Computed values

crystal; theory; remark; result
glassy silicon aluminum germanium oxide (Si0.54Al0.28Ge0.18O1.86); r²SCAN+rVV10; "a learned potential made the glass; this method failed its lab check; its conductivities tend to be low"; thermal conductivity at 600 K from Allen-Feldman theory 0.990 W/m-K
glassy tantalum titanium lead oxide (Ta0.5Ti0.35Pb0.15O2.1); r²SCAN+rVV10; "a learned potential made the glass; this method failed its lab check; its conductivities tend to be low"; "thermal conductivity at 100 K from Allen-Feldman theory 0.334 W/m-K; thermal conductivity at 150 K from Allen-Feldman theory 0.465 W/m-K; thermal conductivity at 200 K from Allen-Feldman theory 0.561 W/m-K; thermal conductivity at 250 K from Allen-Feldman theory 0.632 W/m-K; thermal conductivity at 400 K from Allen-Feldman theory 0.751 W/m-K; thermal conductivity at 500 K from Allen-Feldman theory 0.790 W/m-K"
amorphous Zn53In22Ga16Sn9 oxide; r²SCAN+rVV10; "a learned potential made the glass; this method failed its lab check; its conductivities tend to be low"; "thermal conductivity at 100 K from Allen-Feldman theory 0.449 W/m-K; thermal conductivity at 150 K from Allen-Feldman theory 0.583 W/m-K; thermal conductivity at 200 K from Allen-Feldman theory 0.673 W/m-K; thermal conductivity at 250 K from Allen-Feldman theory 0.734 W/m-K; thermal conductivity at 400 K from Allen-Feldman theory 0.826 W/m-K; thermal conductivity at 500 K from Allen-Feldman theory 0.853 W/m-K"
glassy Ti-Si-Nb-O (cation ratio Ti:Si:Nb = 84:9:7); r²SCAN+rVV10; "a learned potential made the glass; this method failed its lab check; its conductivities tend to be low"; "thermal conductivity at 100 K from Allen-Feldman theory 0.510 W/m-K; thermal conductivity at 150 K from Allen-Feldman theory 0.753 W/m-K; thermal conductivity at 200 K from Allen-Feldman theory 0.932 W/m-K; thermal conductivity at 250 K from Allen-Feldman theory 1.06 W/m-K; thermal conductivity at 400 K from Allen-Feldman theory 1.28 W/m-K; thermal conductivity at 500 K from Allen-Feldman theory 1.34 W/m-K"
glassy ZTO (Sn:Zn = 62:38); r²SCAN+rVV10; "a learned potential made the glass; this method failed its lab check; its conductivities tend to be low"; thermal conductivity at 600 K from Allen-Feldman theory 0.906 W/m-K
amorphous Ge36S50Se14; r²SCAN+rVV10; "a learned potential made the glass; this method failed its lab check; its conductivities tend to be low"; "thermal conductivity at 100 K from Allen-Feldman theory 0.170 W/m-K; thermal conductivity at 150 K from Allen-Feldman theory 0.190 W/m-K; thermal conductivity at 200 K from Allen-Feldman theory 0.201 W/m-K; thermal conductivity at 250 K from Allen-Feldman theory 0.207 W/m-K; thermal conductivity at 400 K from Allen-Feldman theory 0.215 W/m-K; thermal conductivity at 500 K from Allen-Feldman theory 0.217 W/m-K"
glassy Sb-S-As (31 at.% S and 19 at.% As, balance Sb); r²SCAN+rVV10; "a learned potential made the glass; this method failed its lab check; its conductivities tend to be low"; "thermal conductivity at 100 K from Allen-Feldman theory 0.154 W/m-K; thermal conductivity at 150 K from Allen-Feldman theory 0.165 W/m-K; thermal conductivity at 200 K from Allen-Feldman theory 0.170 W/m-K; thermal conductivity at 250 K from Allen-Feldman theory 0.172 W/m-K; thermal conductivity at 400 K from Allen-Feldman theory 0.175 W/m-K; thermal conductivity at 500 K from Allen-Feldman theory 0.176 W/m-K"
amorphous Hf48Al28Si24 oxide; r²SCAN+rVV10; "a learned potential made the glass; this method failed its lab check; its conductivities tend to be low"; thermal conductivity at 600 K from Allen-Feldman theory 0.931 W/m-K
glassy Ge-Se-As (34 at.% Se and 24 at.% As, balance Ge); r²SCAN+rVV10; "a learned potential made the glass; this method failed its lab check; its conductivities tend to be low"; thermal conductivity at 600 K from Allen-Feldman theory 0.214 W/m-K
glassy hafnium silicon aluminum oxide (Hf0.41Si0.32Al0.27O1.865); r²SCAN+rVV10; "a learned potential made the glass; this method failed its lab check; its conductivities tend to be low"; "thermal conductivity at 100 K from Allen-Feldman theory 0.328 W/m-K; thermal conductivity at 150 K from Allen-Feldman theory 0.461 W/m-K; thermal conductivity at 200 K from Allen-Feldman theory 0.563 W/m-K; thermal conductivity at 250 K from Allen-Feldman theory 0.639 W/m-K; thermal conductivity at 400 K from Allen-Feldman theory 0.773 W/m-K; thermal conductivity at 500 K from Allen-Feldman theory 0.819 W/m-K"
glassy silicon magnesium strontium oxide (Si0.53Mg0.31Sr0.16O1.53); r²SCAN+rVV10; "a learned potential made the glass; this method failed its lab check; its conductivities tend to be low"; "thermal conductivity at 100 K from Allen-Feldman theory 0.423 W/m-K; thermal conductivity at 150 K from Allen-Feldman theory 0.588 W/m-K; thermal conductivity at 200 K from Allen-Feldman theory 0.699 W/m-K; thermal conductivity at 250 K from Allen-Feldman theory 0.776 W/m-K; thermal conductivity at 400 K from Allen-Feldman theory 0.907 W/m-K; thermal conductivity at 500 K from Allen-Feldman theory 0.951 W/m-K"
glassy Al31.8La6.7Ba6.3O37.5N17.7; r²SCAN+rVV10; "a learned potential made the glass; this method failed its lab check; its conductivities tend to be low"; "thermal conductivity at 100 K from Allen-Feldman theory 0.345 W/m-K; thermal conductivity at 150 K from Allen-Feldman theory 0.515 W/m-K; thermal conductivity at 200 K from Allen-Feldman theory 0.643 W/m-K; thermal conductivity at 250 K from Allen-Feldman theory 0.735 W/m-K; thermal conductivity at 400 K from Allen-Feldman theory 0.887 W/m-K; thermal conductivity at 500 K from Allen-Feldman theory 0.935 W/m-K"
glassy La23.9Y10.6Al9.8O34N21.7; r²SCAN+rVV10; "a learned potential made the glass; this method failed its lab check; its conductivities tend to be low"; thermal conductivity at 600 K from Allen-Feldman theory 0.811 W/m-K
amorphous Sn62Ga26W12 oxide; r²SCAN+rVV10; "a learned potential made the glass; this method failed its lab check; its conductivities tend to be low"; "thermal conductivity at 100 K from Allen-Feldman theory 0.378 W/m-K; thermal conductivity at 150 K from Allen-Feldman theory 0.507 W/m-K; thermal conductivity at 200 K from Allen-Feldman theory 0.598 W/m-K; thermal conductivity at 250 K from Allen-Feldman theory 0.663 W/m-K; thermal conductivity at 400 K from Allen-Feldman theory 0.768 W/m-K; thermal conductivity at 500 K from Allen-Feldman theory 0.801 W/m-K"
glassy Al20.1Hf17.1O59.7N3.1; r²SCAN+rVV10; "a learned potential made the glass; this method failed its lab check; its conductivities tend to be low"; "thermal conductivity at 100 K from Allen-Feldman theory 0.371 W/m-K; thermal conductivity at 150 K from Allen-Feldman theory 0.552 W/m-K; thermal conductivity at 200 K from Allen-Feldman theory 0.699 W/m-K; thermal conductivity at 250 K from Allen-Feldman theory 0.810 W/m-K; thermal conductivity at 400 K from Allen-Feldman theory 1.00 W/m-K; thermal conductivity at 500 K from Allen-Feldman theory 1.06 W/m-K"
glassy Si24.2Ca18.2O39.8N17.9; r²SCAN+rVV10; "a learned potential made the glass; this method failed its lab check; its conductivities tend to be low"; "thermal conductivity at 100 K from Allen-Feldman theory 0.456 W/m-K; thermal conductivity at 150 K from Allen-Feldman theory 0.632 W/m-K; thermal conductivity at 200 K from Allen-Feldman theory 0.747 W/m-K; thermal conductivity at 250 K from Allen-Feldman theory 0.827 W/m-K; thermal conductivity at 400 K from Allen-Feldman theory 0.961 W/m-K; thermal conductivity at 500 K from Allen-Feldman theory 1.01 W/m-K"